HfPdAgSi2 (space group I-4m2); r2SCAN-L; volume of the conventional unit cell (10 atoms): 162.6 Å³
Bi2Si3O9 (space group P63/m); r2SCAN0; unit cell volume (28 atoms): 380.5 Å³
TiW (space group Pm-3m); r2SCAN+SOC; cell volume V: 31.57 Å³; number of formula units Z: 1
Sn3Ge2Si7 (space group P3m1); r2SCAN; volume of the unit cell (Z = 1): 288.0 Å³
PtNiSi (space group F-43m); vdW-DF-cx; volume of the unit cell (12 atoms): 173.5 Å³
Sc2Co5ZnSi2 (space group P4/mbm); r2SCAN; volume of the unit cell: 262.8 Å³; number of formula units Z: 2; volume per atom: 13.14 Å³
Sc2FeSiGe (space group C2/m); HSE06; unit cell volume: 326.9 Å³; number of atoms in the cell: 20
Pr10Si6O22(CN)N3 (space group P3); r2SCAN; unit cell volume: 587.8 Å³; number of formula units Z: 1; volume per atom: 13.67 Å³
Na3Ni2(SO4)2F3 (space group Fmm2); r2SCAN; volume of the unit cell: 866.2 Å³; number of formula units Z: 4; volume per atom: 12.03 Å³
w-aluminum nitride; BEEF-vdW; unit-cell volume (Z = 2): 42.59 Å³
Ca2RuZn6 (space group P-3m1); r2SCAN; unit cell volume (9 atoms): 161.4 Å³; volume per atom: 17.93 Å³
ordered HgTe0.5S0.5 (space group Cm); PET-OMat-S (machine-learned potential); volume of the conventional unit cell (24 atoms): 759.2 Å³
SrSi9 (space group R-3m); r2SCAN; volume of the conventional unit cell (hexagonal axes): 1270 Å³; number of atoms in the cell: 60; volume per atom: 21.17 Å³
LiLa12Co6 (space group Im-3); r2SCAN; unit-cell volume (Z = 2): 1076 Å³
LaAgTiO4 (space group P4/nmm); r2SCAN; volume of the conventional unit cell: 186.9 Å³; number of atoms in the cell: 14
LuTi2AlGa3 (space group Fmm2); PBEsol; unit cell volume (Z = 4): 474.3 Å³; volume per atom: 16.94 Å³
La2Mn2GeO7 (space group P-421m); r2SCAN; volume of the unit cell: 346.6 Å³; number of atoms in the cell: 24
Mn3Pd4In (space group I4/mmm); BEEF-vdW (remark: not the ground state; doubtful: it relaxed to a cell whose proportions differ from the given one's by over 8%); unit-cell volume (Z = 2): 260.8 Å³
TaMoIr6 (space group P-6m2); r2SCAN; unit cell volume (8 atoms): 116.7 Å³; volume per atom: 14.59 Å³
CrB2 (chromium diboride) (space group P63/mmc); r2SCAN; unit-cell volume (Z = 4): 93.00 Å³; volume per atom: 7.750 Å³
Sc3GaAl2N6 (space group C2/m); PET-OMat-S (machine-learned potential); volume of the conventional unit cell (24 atoms): 245.0 Å³; volume per atom: 10.21 Å³
TiNiGe2 (space group Pmn21); PBEsol; volume of the conventional unit cell (8 atoms): 114.5 Å³; volume per atom: 14.31 Å³
Mn2FeCoHfZrSi4 (space group P2); r2SCAN; unit cell volume: 141.4 Å³; number of atoms in the cell: 10
Sc4Bi3Te (space group Cmmm); r2SCAN; cell volume V (16 atoms): 427.7 Å³